P-type transport in potassium orthogermanate (P-1) was studied in r²SCAN + spin-orbit coupling (remark: The holes are so heavy that they may hop rather than move in bands, which the calculation assumes), where its Seebeck coefficient at 900 K and a carrier concentration of 1e+18 cm⁻³ equals 849 uV/K, its Seebeck coefficient at 900 K and a carrier concentration of 1e+19 cm⁻³ equals 651 uV/K, its Seebeck coefficient at 900 K and a carrier concentration of 1e+20 cm⁻³ equals 452 uV/K and its Seebeck coefficient at 900 K and a carrier concentration of 1e+21 cm⁻³ equals 254 uV/K.
Mo2FeTe4 (P1) was studied in r²SCAN+rVV10, where its shear elastic modulus equals 17.7 GPa, its Young modulus equals 46.4 GPa, its Poisson's ratio equals 0.31, its density equals 7.21 g/cm3, its hydrostatic bulk modulus equals 41.0 GPa and its universal anisotropy index A^U equals 4.3.
Within r²SCAN, against HSE06's band edges, interstitial Mg in HfZr3O8 (I-42m) is found to have a depth of the defect's deepest level from the nearer band edge of 0.50 eV.
Within r2SCAN meta-GGA, BaSr4Al9 (R-3m) is found to have an elastic tensor component C11 of 93.2 GPa, an elastic tensor component C12 of 22.9 GPa, an elastic tensor component C13 of 20.3 GPa, an elastic tensor component C33 of 89.3 GPa, an elastic tensor component C44 of 34.9 GPa and an elastic tensor component C14 of 6.5 GPa.
Within r²SCAN+rVV10, Al3YCl12 (P3112) is found to have an Y-site Vzz of 3.89 ×10²¹ V/m² and an asymmetry parameter of the electric field gradient at Y of 0.53.
Within r2SCAN meta-GGA, CuPtCo (Pmmn) is found to have a largest sphere-integrated spin magnetisation of 2.16 μ_B.
The (1 1 0) surface plane of Al4Cu3Mn (P4/mmm) (4.1 Å film) was studied in SevenNet-l3i5 (machine-learned potential), where its surface formation energy equals 1.38 J/m2.
CuLaSb (P-6m2) (on the lattice of LaPtSb) was studied in PET-MAD-S 1.6 (machine-learned potential), where its lowest ω_opt(Γ) (< 0 if imaginary) equals 56.69 1/cm.
Ru6Sc5Sb (Immm) was studied in r2SCAN meta-GGA, where its reflectivity for light of wavelength 450 nm equals 43 %, its reflectivity for light of wavelength 550 nm equals 44 %, its reflectivity for light of wavelength 633 nm equals 41 % and its reflectivity for light of wavelength 650 nm equals 40 %.
Within r2SCAN meta-GGA, Co3Ni on top of HfSiO4 (remark: a learned potential made the glass; this method failed a lab check: effective work function on HfO₂) is found to have an EWF of 4.562 eV.
Al3Ba2O6F (P-1) was studied in r²SCAN shifted to the HSE06 gap, where its long-wavelength refractive index equals 1.65, its ε_inf equals 2.71, its refractive index n (λ = 589 nm) equals 1.66, its long-wavelength birefringence equals 0.007, its Δn at 589 nm equals 0.008 and its Abbe's number equals 61.
Within r2SCAN meta-GGA, AuCuMnCr (I-4m2) is found to have a Cr-site Vzz of 1.18 ×10²¹ V/m², an asymmetry parameter of the electric field gradient at Cr of 0.00, a Cr quadrupolar coupling magnitude of 4.27 MHz, a highest Cr NQR frequency of 2.13 MHz, a Mn-site Vzz of -1.62 ×10²¹ V/m² and an asymmetry parameter of the electric field gradient at Mn of 0.00.
TiAg2BeS4 (I-42m) (-3% uniaxial strain along [100], other dimensions held) was studied in PET-OMat-S (machine-learned potential), where its lowest ω_opt(Γ) (< 0 if imaginary) equals 47.20 1/cm.
LiNbIrTl (F-43m) (on the lattice of LiNbIrAl) was studied in LDA (VWN), where its orientationally averaged effective hole mass (harmonic average) equals 0.226 mₑ.
Within r²SCAN + spin-orbit coupling, holes in BaYF5 (C2/c) (remark: The holes are so heavy that they may hop rather than move in bands, which the calculation assumes) is found to have a Seebeck coefficient at 900 K and a carrier concentration of 1e+18 cm⁻³ of 877 uV/K, a Seebeck coefficient at 900 K and a carrier concentration of 1e+19 cm⁻³ of 679 uV/K, a Seebeck coefficient at 900 K and a carrier concentration of 1e+20 cm⁻³ of 481 uV/K and a Seebeck coefficient at 900 K and a carrier concentration of 1e+21 cm⁻³ of 285 uV/K.
V2GaKO7 (P21) was studied in r²SCAN+U, where its magnetization M equals 0.00 μB/atom.